DFT results

| crystal | space group | functional | remark | result |
|---|---|---|---|---|
| SnCO4 | C2 | PBE | - | volume of the unit cell 325.1 Å³; number of atoms in the cell 24 |
| WCrO4 | P-1 | PBE | - | unit cell volume (12 atoms) 127.0 Å³ |
| SiC | Cm | GFN1-xTB (tight binding) | - | unit cell volume 231.0 Å³; number of atoms in the cell 20 |
| La8YMg2 | C2/m | r²SCAN | - | unit cell volume (Z = 2) 786.9 Å³ |
| Pd2CaSi2 | I4/mmm | PBE | - | conventional cell volume 177.1 Å³; number of atoms in the cell 10 |
| In2GaPSb2 | P3m1 | PBE+D3(BJ) | - | unit cell volume (6 atoms) 177.1 Å³ |
| Sc2O | I41/amd | r²SCAN | - | volume of the unit cell (12 atoms) 186.1 Å³; volume per atom 15.50 Å³ |
| LaAgCdAs2 | P3m1 | r2SCAN+rVV10 | - | unit cell volume (Z = 1) 119.7 Å³; volume per atom 23.94 Å³ |
| HfTi3O8 | Pm | GFN1-xTB (tight binding) | doubtful: it relaxed to a cell whose proportions differ from the given one's by over 8% | volume of the unit cell 190.8 Å³; number of formula units Z 1 |
| InPd2RuMg3Ge2 | Amm2 | PET-MAD-S 1.6 (machine-learned potential) | - | unit cell volume 301.4 Å³; number of formula units Z 2 |
| Zn2Au2Ti | Cmcm | PET-OMAD-S (machine-learned potential) | - | conventional cell volume (Z = 4) 309.6 Å³; volume per atom 15.48 Å³ |
| Ru2SrBaO6 | Amm2 | SevenNet-l3i5 (machine-learned potential) | - | volume of the unit cell 262.3 Å³; number of formula units Z 2 |
| GaInAs2 | P3m1 | PBEsol | - | unit cell volume (12 atoms) 305.3 Å³ |
| Zn2PN3 | Cmc21 | r2SCAN0 | - | unit cell volume (Z = 4) 247.4 Å³ |
| ZrCuS2 | P3m1 | r²SCAN | - | volume of the conventional unit cell 72.44 Å³; number of formula units Z 1; volume per atom 18.11 Å³ |
| Al2LuLaO6 | R3 | PBE | - | cell volume (hexagonal axes) 323.4 Å³; number of atoms in the cell 30 |
| Al6NiPdLa2 | P4mm | PBE | - | conventional cell volume 199.8 Å³; number of atoms in the cell 10; volume per atom 19.98 Å³ |
| Ti2Cu3Ag3 | Pmm2 | PBEsol | - | conventional cell volume 116.0 Å³; number of formula units Z 1; volume per atom 14.50 Å³ |
| Al5CoPdSr | Imm2 | PBEsol | - | unit cell volume (16 atoms) 286.4 Å³ |
| Zr2PtS4Se2 | Cm | r2SCAN+D3(BJ) | - | volume of the conventional unit cell 397.8 Å³; number of formula units Z 2 |
| B2 PtAl | Pm-3m | LDA | - | volume of the unit cell 28.24 Å³; number of formula units Z 1 |
| Bi2TiHf3As2 | P-6m2 | PBEsol | - | cell volume V 339.7 Å³; number of atoms in the cell 16 |
| GaLiGe2N4 | Pmn21 | HSE06 | - | unit cell volume (16 atoms) 174.7 Å³ |
| ScCd2CuTe4 | I-42m | LDA | - | unit cell volume (16 atoms) 492.3 Å³ |
| B2Ga2Al3P7 | R3m | PET-OMat-S (machine-learned potential) | - | volume of the conventional unit cell (hexagonal axes, 42 atoms) 765.2 Å³ |
| AlGaP2 | C2/m | PET-OMat-S+D3(BJ) (machine-learned potential) | - | unit cell volume (16 atoms) 328.3 Å³ |
| Ba2CoWO6 | Fm-3m | PBEsol | - | unit-cell volume (Z = 4) 514.8 Å³ |
| SnGe | I-4m2 | r²SCAN | - | volume of the conventional unit cell 92.14 Å³; number of atoms in the cell 4; volume per atom 23.04 Å³ |
| Li2ZrY | Fm-3m | rev-vdW-DF2 | - | conventional cell volume 346.0 Å³; number of formula units Z 4; volume per atom 21.63 Å³ |
| AlPtMg | P63/mmc | revTPSS | - | unit-cell volume 95.31 Å³; number of formula units Z 2 |
| LaHfSn | P4/nmm | r²SCAN | - | conventional cell volume (Z = 2) 172.8 Å³; volume per atom 28.80 Å³ |
| hexagonal LaCl3 | P63/m | WC | - | cell volume (Z = 2) 209.0 Å³ |